DFT results

K3Cu3Th2S7 (Cmcm) by DFT-PBEsol -> conventional cell volume 1372 Å³, number of formula units Z 4
monoclinic Mn7FeB8 (#8) by PET-OMat-S (machine-learned potential) -> conventional cell volume (32 atoms) 266.6 Å³
orthorhombic Ir2Rh3NiAl6 (#47) by DFT-PBE -> conventional cell volume (12 atoms) 160.8 Å³
tetragonal Pb2SeS (#123) by WC -> conventional cell volume 110.7 Å³, number of formula units Z 1
tetragonal YBiV2O8 (#119) by PET-OMAD-S (machine-learned potential) -> conventional cell volume (Z = 2) 327.9 Å³
tetragonal SrPbTi2O6 (#121) by DFT-PBEsol -> conventional cell volume 239.0 Å³, number of atoms in the cell 20
trigonal Ti6O (#163) by GFN1-xTB (tight binding) -> conventional cell volume 221.5 Å³, number of atoms in the cell 14
tetragonal Zr2Ge2PBr (#99) by PET-MAD-S 1.6 (machine-learned potential) -> conventional cell volume 114.0 Å³, number of atoms in the cell 6, volume per atom 18.99 Å³
trigonal Ti3W3Al2C4 (#164) by PET-MAD-S 1.6 (machine-learned potential) -> conventional cell volume (12 atoms) 150.7 Å³
tetragonal DyFeSi (#129) by DFT-PBEsol -> conventional cell volume 101.4 Å³, number of atoms in the cell 6
KLaZr2O6 (P4/mmm) by SevenNet-0+D3(BJ) (machine-learned potential) -> conventional cell volume 143.5 Å³, number of formula units Z 1
tetragonal GeBiSbSe4 (#119) by DFT-PBEsol -> conventional cell volume 368.2 Å³, number of atoms in the cell 14
rhombohedral ordered Ga0.75Al0.25N (#166) by DFT-PBE -> conventional cell volume (hexagonal axes) 225.8 Å³, number of atoms in the cell 24, volume per atom 9.410 Å³
rhombohedral LiLaTe2 (#166) by r²SCAN-L -> conventional cell volume (hexagonal axes, 12 atoms) 380.2 Å³
NpPd7 (Fm-3m) by DFT-PBEsol -> conventional cell volume 498.6 Å³, number of formula units Z 4
rhombohedral Pd5Pb (#155) by DFT-HSE06 -> conventional cell volume (hexagonal axes) 290.6 Å³, number of atoms in the cell 18
trigonal TiAl2 (#164) by DFT-PBE -> conventional cell volume (Z = 1) 50.18 Å³
orthorhombic La2HfO5 (#62) by DFT-r2SCAN -> conventional cell volume (32 atoms) 524.5 Å³
monoclinic SnSi4O9 (#5) by MACE-MPA-0 (machine-learned potential) -> conventional cell volume 321.4 Å³, number of atoms in the cell 28
Zr2SiGe (Pmmm) by MACE-MPA-0 (machine-learned potential) -> conventional cell volume 74.97 Å³, number of formula units Z 1
Y2Sc6Sb3As5 (Imm2) by SevenNet-l3i5 (machine-learned potential) -> conventional cell volume 758.0 Å³, number of formula units Z 2
Al2CO5 (P-1) by r²SCAN+rVV10 -> conventional cell volume (80 atoms) 848.0 Å³
orthorhombic PbSi2Ge3 (#21) by DFT-PBE -> conventional cell volume 602.8 Å³, number of formula units Z 4
orthorhombic ordered TaAs0.5P0.5 (#44) by PET-OMat-S (machine-learned potential) -> conventional cell volume 133.9 Å³, number of atoms in the cell 8, volume per atom 16.74 Å³